Simulation summary

[DFT (r2SCAN)] AgCuGa3Ni3 (Pmm2): unit-cell volume (8 atoms) = 104.0 Å³
[DFT (r2SCAN)] Br2Cl2Cs2Ge (I4/mmm): unit-cell volume = 507.5 Å³, number of formula units Z = 2
[DFT-LDA] Ce2SiGe (Pmn21): unit-cell volume = 179.0 Å³, number of atoms in the cell = 8
[PBE+D3(BJ)] rock-salt sodium hydride: unit-cell volume = 105.6 Å³, number of atoms in the cell = 8
[r²SCAN+U] rhombohedral CuLaO3: unit-cell volume (hexagonal axes) = 345.9 Å³, number of atoms in the cell = 30, volume per atom = 11.53 Å³
[r²SCAN+U] Cr2F6Na (P-1): unit-cell volume = 257.0 Å³, number of atoms in the cell = 18, volume per atom = 14.28 Å³
[MACE-MPA-0 (machine-learned potential)] Al9Co2K (P6/mmm): unit-cell volume (12 atoms) = 214.9 Å³
[r²SCAN+rVV10] AsCa3Cl2H (P4/mmm): unit-cell volume (7 atoms) = 180.2 Å³, volume per atom = 25.74 Å³
[r²SCAN+SOC] GaInSeY2 (Cm): unit-cell volume = 242.1 Å³, number of formula units Z = 2
[DFT (PBEsol)] ReSiTi2 (Ama2): unit-cell volume (Z = 4) = 227.7 Å³
[GFN1-xTB (tight binding)] MoSe4W (P-6m2) (remark: doubtful: it relaxed to a cell whose proportions differ from the given one's by over 8%): unit-cell volume = 116.1 Å³, number of atoms in the cell = 6
[PET-OMat-S (machine-learned potential)] ClFNa2 (P4/mmm): unit-cell volume (Z = 1) = 75.00 Å³